Calculated properties

r2SCAN run on MgAg2SiTe4 in I-42m, tetragonal finished: cell volume V = 500.1 Å³, number of atoms in the cell = 16
MACE-MPA-0 (machine-learned potential) run on VSiC2 in P3m1, trigonal finished: cell volume V (8 atoms) = 88.08 Å³
r2SCAN run on TlSbCl6 in C2/m, monoclinic finished: cell volume V (16 atoms) = 506.0 Å³
PET-OMAD-S (machine-learned potential) run on ordered ZnSe0.4Te0.6 in I-4m2, tetragonal finished: cell volume V = 513.8 Å³, number of atoms in the cell = 20